{"compound": "KNiO2", "space_group": "Cmcm", "method": "r2SCAN+rVV10", "volume of the unit cell [Å³]": 266.9, "number of atoms in the cell": 16}
{"compound": "Sc2IrO5", "space_group": "P1", "method": "DFT (r2SCAN)", "volume of the unit cell (48 atoms) [Å³]": 551.5}
{"compound": "MnRuBr6", "space_group": "R-3", "method": "r2SCAN+U+rVV10", "volume of the unit cell (hexagonal axes, 24 atoms) [Å³]": 609.8, "volume per atom [Å³]": 25.41}
{"compound": "BiSbTeSe2", "space_group": "R3m", "method": "rev-vdW-DF2", "volume of the unit cell (hexagonal axes) [Å³]": 448.4, "number of atoms in the cell": 15}
{"compound": "PbSiO4", "space_group": "I4_1/amd", "method": "r2SCAN+rVV10", "volume of the unit cell [Å³]": 276.2, "number of atoms in the cell": 24}
{"compound": "NaInHfF6", "space_group": "P312", "method": "PET-MAD-S 1.6 (machine-learned potential)", "volume of the unit cell (Z = 1) [Å³]": 165.0}
{"compound": "Hf3SiO", "space_group": "Cmcm", "method": "DFT (PBEsol)", "volume of the unit cell [Å³]": 308.9, "number of atoms in the cell": 20, "volume per atom [Å³]": 15.44}
{"compound": "PbSrSn2O6", "space_group": "P4mm", "method": "DFT (PBE)", "volume of the unit cell (10 atoms) [Å³]": 140.8}
{"compound": "Sr2BeO3", "space_group": "Cmce", "method": "DFT (r2SCAN)", "volume of the unit cell (48 atoms) [Å³]": 636.5}
{"compound": "CeOF2", "space_group": "P4/mmm", "method": "DFT (r2SCAN)", "volume of the unit cell [Å³]": 86.52, "number of atoms in the cell": 4, "volume per atom [Å³]": 21.63}
{"compound": "MoIr7", "space_group": "Fm-3m", "method": "hybrid DFT (HSE06)", "volume of the unit cell [Å³]": 450.7, "number of atoms in the cell": 32}
{"compound": "Sc5Ti3N8", "space_group": "R-3m", "method": "DFT (r2SCAN)", "volume of the unit cell (hexagonal axes) [Å³]": 505.9, "number of atoms in the cell": 48}
{"compound": "Ti2TaNbTe2", "space_group": "P4mm", "method": "r2SCAN+D3(BJ)", "volume of the unit cell [Å³]": 125.6, "number of formula units Z": 1}
{"compound": "potassium tetrafluoromanganate(II)", "space_group": "I4/mmm", "method": "DFT (PBEsol)", "volume of the unit cell (14 atoms) [Å³]": 228.6}
{"compound": "TiGe2", "space_group": "P6222", "method": "LAK", "volume of the unit cell (Z = 3) [Å³]": 145.7}
{"compound": "NiGaAs", "space_group": "F-43m", "method": "DFT (LDA)", "volume of the unit cell [Å³]": 177.4, "number of formula units Z": 4}
{"compound": "CsNa2AgO2", "space_group": "I4/mmm", "method": "DFT (PBEsol)", "volume of the unit cell [Å³]": 225.5, "number of formula units Z": 2}
{"compound": "sodium niobate", "space_group": "P-31c", "method": "r2SCANh", "volume of the unit cell (20 atoms) [Å³]": 259.2}
{"compound": "praseodymium gallate", "space_group": "Pm-3m", "method": "MACE-MPA-0 (machine-learned potential)", "volume of the unit cell (Z = 1) [Å³]": 59.05, "volume per atom [Å³]": 11.81}
{"compound": "GeBPO5", "space_group": "P2_1/c", "method": "r2SCAN+rVV10", "volume of the unit cell [Å³]": 383.7, "number of formula units Z": 4, "volume per atom [Å³]": 11.99}
{"compound": "Rb4ClF3", "space_group": "Cmmm", "method": "r2SCAN+rVV10", "volume of the unit cell [Å³]": 400.6, "number of atoms in the cell": 16}
{"compound": "Y3NiPd", "space_group": "Pnnm", "method": "DFT (r2SCAN)", "volume of the unit cell [Å³]": 474.6, "number of atoms in the cell": 20}
{"compound": "Pb2TeS", "space_group": "P4/mmm", "method": "DFT (PBE)", "volume of the unit cell [Å³]": 127.9, "number of formula units Z": 1}
{"compound": "ThNiIrGa2", "space_group": "P4/nmm", "method": "DFT (r2SCAN)", "volume of the unit cell [Å³]": 175.1, "number of formula units Z": 2, "volume per atom [Å³]": 17.51}